First-principles data

When CsO$_2$I in No. 15 is calculated with r2SCAN meta-GGA, the bulk modulus B$_0$ is 18 GPa.
When MgFeGa in I4mm is calculated with HSE06 hybrid DFT (remark: not the ground state), the calculated E$_{gap}$ is 0.00 eV.
We ran HSE06 hybrid DFT on a phosphorus dopant on a tin site in a-Zn$_{20}$Sn$_{20}$O$_{60}$ (at.%) (mean over sites) (remark: this method failed its lab check; a learned potential made the glass; often metastable; the carrier often lies away from the defect) and found that its (−1/+1) transition level above the valence band is 3.07 eV and its (−1/+1) transition level below the conduction band is -0.61 eV.
When CaNp4O12 in C2/m is calculated with r2SCAN meta-GGA, the volume is 16.3 Å³ per atom.
We ran r2SCAN meta-GGA on K$_5$PaF$_9$ in No. 36 and found that its magnetic moment on the protactinium atom is 0.81 μB.
We ran r2SCAN+D3(BJ) on LaHI$_2$ in No. 160 and found that its frequency of the lowest Γ-point optical mode (negative values denote imaginary frequencies) is 71.68 cm⁻¹.
When Cu$_3$GeBr$_2$F$_6$ in No. 12 is calculated with r2SCAN+U, the formation energy from the elements is -1.67 eV/atom.
We ran HSE06+BSE on CClF$_3$ in No. 36 (at 4 GPa) and found that its exciton binding energy (lowest direct state) is 3.651 eV, its lowest bright exciton energy is 7.197 eV and its BSE refractive index at 589 nm is 1.595.
When YSc2Au in Cmcm is calculated with r2SCAN meta-GGA, the Y spin moment magnitude (with SOC) is 0.22 μB, the Sc spin moment magnitude (with SOC) is 0.22 μB and the net spin moment with SOC is 1.52 μB per formula unit.
When 1T-SiTe$_2$ (-3% uniaxial strain along [11-20]) is calculated with DFT-LDA, the average DOS within approximately ±0.2 eV of the Fermi level is 0.444 states/eV per atom and the average band velocity magnitude at E$_F$ is 5.569 10⁵ m/s.
We ran r2SCAN+SOC on free holes in tetragonal TlS in No. 140 (remark: The undoped crystal's own electrons and holes change the coefficient by 10 μV/K or more up to 10¹⁸ per cm³ at 600 K and up to 10¹⁹ at 900 K, and the second set's often at heavier doping and lower temperature too. Those values, of which some even have their sign reversed, hang on the gap, and on giving electrons and holes the same relaxation time. r2SCAN usually makes a gap too narrow. HSE06 gives these bands a gap of 1.04 eV) and found that its max. power factor/τ (T = 300 K) is 3.3 ×10¹⁰ W/(m K² s), its max. power factor/τ (T = 600 K) is 8.5 ×10¹⁰ W/(m K² s) and its max. power factor/τ (T = 900 K) is 14 ×10¹⁰ W/(m K² s).
We ran r2SCAN meta-GGA on Cu$_3$AsO$_4$ in No. 215 and found that its B$_0$ is 115 GPa.
When Co$_3$RuPtNi$_3$ in No. 69 is calculated with PBEsol+DMFT, the largest screened d-shell local moment in the paramagnetic phase is 1.034 μB, the largest instantaneous d-shell magnetic moment is 1.716 μB and the effective mass enhancement is 2.367.
When CuMgRhF$_6$ in No. 102 is calculated with r2SCAN meta-GGA, the frequency ω of the strongest infrared-active mode is 456 cm⁻¹, the integrated molar absorption coefficient of the strongest IR band is 932 km/mol, the total IR intensity is 3209 km/mol and the max. polar LO freq. is 521 cm⁻¹.
When Na$_2$PdH$_6$ in No. 225 (+2% uniaxial strain along [001]) is calculated with r2SCAN meta-GGA, the static k value is 7.2.
When YCoNiP$_2$ in No. 119 is calculated with r2SCAN meta-GGA (remark: metallic, and in good metals electrons carry most of the heat), the B/G is 1.54, the longitudinal elastic wave velocity (v$_l$) is 6.65 km s⁻¹, the transverse acoustic velocity is 3.93 km s⁻¹, the Debye-averaged speed of sound is 4.35 km s⁻¹, the Debye temperature is 539 K and the minimum lattice thermal conductivity κ$_{min}$ is 1.4 W m-1 K-1.
When Pd$_2$AgGa$_2$ in No. 127 is calculated with r2SCAN meta-GGA, the real part of the dielectric function at 633 nm is 0.42 and the imaginary permittivity ε″ at 633 nm is 16.
We ran r2SCAN+D4 on Sr$_4$TeSe$_3$ in No. 166 and found that its frequency of the lowest Γ-point optical mode (negative values denote imaginary frequencies) is 57.78 cm⁻¹, its ε$_∞$ (isotropic average) is 4.909, its n$_{avg}$ (long-wavelength limit, mean over directions) is 2.216 and its Δn (n$_e$ − n$_o$) is -0.007.
When a (11$\bar{2}$0) slab of SrGeTeO$_6$ in No. 149 (terminated by 2 O over O) is calculated with r2SCAN meta-GGA, the occupied surface-state level above the bulk VBM is 0.97 eV, the E$_{CBM}$ − E$_{SS}$ (lowest unoccupied surface state) is 0.56 eV and the mean tensile surface stress (τ$_{11}$ + τ$_{22}$)/2 is 1.0 N/m.
When CoZn2Ga in Pmmn is calculated with r2SCAN meta-GGA, the average partial charge on cobalt by Bader partitioning is -0.30 e, the average partial charge on zinc by Bader partitioning is 0.10 e and the average partial charge on gallium by Bader partitioning is 0.10 e.
When CoPdZn$_2$ in No. 139 is calculated with r2SCAN meta-GGA, the magnetic moment is 0.00 μ_B/atom.
We ran r2SCAN+rVV10 on a-Si$_{0.81}$Ca$_{0.19}$O$_{1.455}$N$_{0.237}$ (remark: a learned potential made the glass; this method failed its lab check; its conductivities tend to be low) and found that its Allen-Feldman thermal conductivity at 300 K is 0.866 W m-1 K-1 and its thermal diffusivity D at T = 300 K is 0.464 mm²/s.
We ran r2SCAN shifted to the HSE06 gap on YRhZn$_4$ in No. 216 and found that its long-wavelength limit of the optical refractive index n$_∞$ is 4.96, its electronic part of the relative permittivity (ε$_{el}$) is 24.6, its 589 nm refractive index is 5.72, its optical absorption edge at 1 μm⁻¹ (direct transitions only) is 1.13 eV, its calculated E$_{onset}$ − E$_g$ is 0.65 eV and its optical absorption edge at 10 μm⁻¹ (direct transitions only) is 1.33 eV.
We ran HSE06 hybrid DFT on B3 BeTe(110) deposited on tetragonal AlInP$_2$(112) [zincblende (110)], coincidence cell 4 (remark: this method missed its lab check) and found that its valence band offset of the film with respect to the substrate is 0.34 eV and its conduction band offset of the film with respect to the substrate is 0.54 eV.
When YLuNbAsO$_8$ in No. 119 is calculated with r2SCAN meta-GGA, the volume is 13.6 Å³ per atom.
We ran r2SCAN+rVV10 with HSE06 band edges on hexagonal Ti$_2$AlC(0001)/tetragonal LaOCl(001) (remark: this method failed a lab check: a barrier's change between two metals on one substrate) and found that its Schottky barrier height for electrons is 1.01 eV and its Schottky barrier height for holes is 4.59 eV.
When Au3Ni4 in C2/m is calculated with LAK, the average DOS within approximately ±0.2 eV of the Fermi level is 0.785 states/eV per atom, the spin polarization near E$_F$ is -66.95 % and the maximum atom-resolved spin moment is 0.861 μB.
When a lithium self-interstitial in Li$_3$NbO$_4$ in No. 13 is calculated with r2SCAN with HSE06 band edges (remark: further charges may be stable), the zero-phonon line for hole capture in charge state 0 is 4.37 eV, the relaxation energy E$_{rel}$ (hole capture, initial charge 0) is 1.26 eV, the average vibrational quantum for hole capture by a center of charge 0 is 66 meV, the lower bound on the Huang–Rhys factor S for hole capture in charge state 0 is 19.1, the crossing-point barrier for nonradiative multiphonon hole capture by the center in charge state 0 is 1.92 eV and the emission peak energy for radiative hole capture in charge state 0 is 3.11 eV.
When K$_2$Hf$_2$O$_5$ in No. 52 is calculated with r2SCAN meta-GGA, the number of 3p electrons per potassium atom in filled states is 6.0, the DOS-weighted average of E − E$_{VBM}$ over occupied K 3p states is -11.95 eV, the number of 5d electrons per hafnium atom in filled states is 1.7, the DOS-weighted average of E − E$_{VBM}$ over occupied Hf 5d states is -2.61 eV, the number of 2p electrons per oxygen atom in filled states is 5.0 and the DOS-weighted average of E − E$_{VBM}$ over occupied O 2p states is -1.62 eV.
When Br2I4Rb2U in C2/m is calculated with HSE06 hybrid DFT, the maximum magnitude of the atomic-sphere moment μ(U) is 1.95 μB.
We ran HSE06 hybrid DFT on TiSn$_6$F$_{16}$ in No. 15 and found that its electronic part of the relative permittivity (ε$_{el}$) is 3.13, its refraction index is 1.77, its birefringence magnitude is 0.054, its reflectance R (hν < E$_g$) is 0.077 and its electronic part of the polarisability (α$_{el}$) is 36.4 Å³ per formula unit.
When wurtzite CdSe in No. 186 (+0.5% biaxial strain in the (10-10) plane) is calculated with r2SCAN meta-GGA, the frequency of the lowest Γ-point optical mode (negative values denote imaginary frequencies) is 34.27 cm⁻¹, the directionally averaged lattice thermal conductivity κ$_L$ at 300 K is 7.908 W m-1 K-1, the κ$_L$ (⊥ c, 300 K) is 7.774 W m-1 K-1, the phonon thermal conductivity along the c-axis at 300 K is 8.178 W m-1 K-1 and the average lattice thermal conductivity of the isotopically pure crystal at 300 K is 8.082 W m-1 K-1. As measured, CdSe (hexagonal, P63mc) has a thermal conductivity of 6.9 W/(m K) (single crystal, along c, undoped). As measured, unstrained CdSe (P63mc) has a thermal conductivity of 9 W/(m K) (300 K, approximate). As measured, unstrained CdSe (hexagonal, point group 6mm, P63mc) has a thermal conductivity of 6.2 W/(m K) (single crystal, in the basal plane, 293 K).